First-principles data

[PET-OMat-S (machine-learned potential)] B11 TiAu in P4/nmm: cell volume = 68.53 Å³, number of atoms in the cell = 4
[PET-OMAD-S (machine-learned potential)] orthorhombic ordered TaAs0.5P0.5 in Pmm2, No. 25: cell volume (4 atoms) = 65.19 Å³